{"compound": "Li2N2U", "space_group": "P-3m1, #164", "method": "PBEsol+D4", "volume of the conventional unit cell (Z = 1) [Å³]": 55.48}
{"compound": "fluorite-type O2Sn", "method": "DFT-PBEsol", "volume of the conventional unit cell (Z = 4) [Å³]": 131.4}
{"compound": "CCu2La2Si2", "space_group": "C2/m, #12", "method": "PET-OMat-S (machine-learned potential)", "volume of the conventional unit cell (14 atoms) [Å³]": 252.9}
{"compound": "delafossite CuGaO2", "space_group": "R-3m", "method": "r2SCAN+rVV10", "volume of the conventional unit cell (hexagonal axes) [Å³]": 129.5, "number of atoms in the cell": 12, "volume per atom [Å³]": 10.79}
{"compound": "CsCl-type LuPd", "space_group": "Pm-3m", "method": "RPBE", "volume of the conventional unit cell (2 atoms) [Å³]": 42.26, "volume per atom [Å³]": 21.13}
{"compound": "CuAu-ordered GaAlN2", "space_group": "P-4m2", "method": "DFT-PBE", "volume of the conventional unit cell (4 atoms) [Å³]": 44.97}
{"compound": "A15 Nb3Te", "method": "DFT (r2SCAN)", "volume of the conventional unit cell [Å³]": 146.3, "number of formula units Z": 2, "volume per atom [Å³]": 18.29}
{"compound": "BaN2O2Si2", "space_group": "P21/c, #14", "method": "DFT (r2SCAN)", "volume of the conventional unit cell (28 atoms) [Å³]": 382.5}
{"compound": "Al3As4In3P2", "space_group": "Cm, #8", "method": "DFT-PBEsol", "volume of the conventional unit cell [Å³]": 588.3, "number of atoms in the cell": 24}
{"compound": "La4Cu3Sb8", "space_group": "I-42m", "method": "r2SCAN+rVV10", "volume of the conventional unit cell [Å³]": 783.3, "number of atoms in the cell": 30}
{"compound": "CsRbAuBr4", "space_group": "Pmmm", "method": "DFT (r2SCAN)", "volume of the conventional unit cell [Å³]": 283.6, "number of formula units Z": 1, "volume per atom [Å³]": 40.51}
{"compound": "O7Rb2Ti3", "space_group": "C2/m, #12", "method": "DFT (r2SCAN)", "volume of the conventional unit cell [Å³]": 378.0, "number of atoms in the cell": 24}
{"compound": "BSnTi2", "space_group": "R-3m, #166", "method": "DFT (r2SCAN)", "volume of the conventional unit cell (hexagonal axes, 24 atoms) [Å³]": 363.8}
{"compound": "CaCl8Co2Cs", "space_group": "P-1, #2", "method": "r2SCAN+U+rVV10", "volume of the conventional unit cell [Å³]": 326.2, "number of formula units Z": 1, "volume per atom [Å³]": 27.18}
{"compound": "AsGa2N", "space_group": "P3m1, #156", "method": "DFT (r2SCAN)", "volume of the conventional unit cell (4 atoms) [Å³]": 66.74}
{"compound": "Al2Ru7", "space_group": "P-3m1, #164", "method": "hybrid DFT (HSE06)", "remark": "doubtful", "volume of the conventional unit cell [Å³]": 122.5, "number of formula units Z": 1}